First-principles data

According to GGA-PBEsol, Lu2SiO5 in C2/c has a unit-cell volume (32 atoms) of 353.7 Å³.
At the MACE-MPA-0 (machine-learned potential) level, Ti8TaWCo6 in I4/mmm shows a conventional cell volume of 449.0 Å³ and a number of formula units Z of 2.